{"formula": "trigonal Ta3Nb2C2N3", "sg": "No. 156", "case": "substitutional Hf on the Ta site (site 1 of 3), 1 of 12 replaced", "xc": "GGA-PBEsol", "average DOS within approximately ±0.4 eV of the Fermi level [states/eV per atom]": 0.455}
{"formula": "MgZr2Al", "sg": "P4/mmm", "case": "neutral Al vacancy, 36-atom cell", "xc": "HSE", "average DOS within approximately ±0.4 eV of the Fermi level [states/eV per atom]": 0.683}
{"formula": "tetragonal Fe-Pt-Co-Ni compound Fe4Pt6CoNi", "sg": "No. 123", "case": "P = 2 GPa", "xc": "HSE", "average DOS within approximately ±0.4 eV of the Fermi level [states/eV per atom]": 0.408, "spin polarization near the Fermi level [%]": -46.44, "highest spin magnetic moment among all atomic sites [μB]": 3.450}
{"formula": "hexagonal SrCu3Ge2 (strontium copper germanide)", "sg": "No. 194", "case": "substitutional Ag on the Cu site (7-fold site), 1 of 18 replaced", "xc": "HISS", "average DOS within approximately ±0.4 eV of the Fermi level [states/eV per atom]": 0.320}
{"formula": "tetragonal In4Bi3Sb (indium bismuth antimonide)", "sg": "No. 107", "xc": "HSE", "average DOS within approximately ±0.4 eV of the Fermi level [states/eV per atom]": 0.269}
{"formula": "monoclinic ordered Cu2GeSe1.5S1.5", "sg": "No. 6", "xc": "HSE", "average DOS within approximately ±0.4 eV of the Fermi level [states/eV per atom]": 0.441}
{"formula": "hexagonal Ca-La-Pt-In compound CaLaPt4In2", "sg": "No. 187", "xc": "r2SCAN+rVV10", "average DOS within approximately ±0.4 eV of the Fermi level [states/eV per atom]": 0.404}
{"formula": "cubic Co21Ga2B6 (cobalt gallium boride)", "sg": "No. 225", "xc": "LDA", "average DOS within approximately ±0.4 eV of the Fermi level [states/eV per atom]": 1.343, "spin polarization near the Fermi level [%]": -15.97, "highest spin magnetic moment among all atomic sites [μB]": 0.876}
{"formula": "cubic V-Co-Ru compound V4Co3Ru", "sg": "No. 229", "xc": "r²SCAN", "average DOS within approximately ±0.4 eV of the Fermi level [states/eV per atom]": 0.751, "spin polarization near the Fermi level [%]": 65.38, "highest spin magnetic moment among all atomic sites [μB]": 1.529}
{"formula": "HfN", "sg": "P63/mmc", "case": "C substituting for N, 1 in 16", "xc": "HSE", "average DOS within approximately ±0.4 eV of the Fermi level [states/eV per atom]": 0.123}
{"formula": "Mg4YCu", "sg": "Cmmm", "case": "Al substituting for Mg (site 6 of 6), 1 in 32", "xc": "GGA-PBEsol", "average DOS within approximately ±0.4 eV of the Fermi level [states/eV per atom]": 0.531}
{"formula": "Pt3Ga", "sg": "R-3m", "xc": "r²SCAN", "average DOS within approximately ±0.4 eV of the Fermi level [states/eV per atom]": 0.571, "highest zone-center phonon frequency of the computed cell [1/cm]": 204.1}
{"formula": "tetragonal Fe-Co-Al compound FeCo3Al2", "sg": "No. 123", "xc": "GGA-PBEsol", "average DOS within approximately ±0.4 eV of the Fermi level [states/eV per atom]": 0.508, "spin polarization near the Fermi level [%]": -11.20, "highest spin magnetic moment among all atomic sites [μB]": 2.765}
{"formula": "monoclinic Pt-Cu-Al compound PtCu2Al", "sg": "No. 12", "xc": "LDA", "average DOS within approximately ±0.4 eV of the Fermi level [states/eV per atom]": 0.308}
{"formula": "orthorhombic Cr-Pt-Ni compound CrPtNi6", "sg": "No. 69", "xc": "HSE", "average DOS within approximately ±0.4 eV of the Fermi level [states/eV per atom]": 0.412, "spin polarization near the Fermi level [%]": -20.60, "highest spin magnetic moment among all atomic sites [μB]": 3.384}
{"formula": "triclinic ordered Si3.5Ge1.5C2", "sg": "No. 1", "xc": "BEEF-vdW", "average DOS within approximately ±0.4 eV of the Fermi level [states/eV per atom]": 0.142}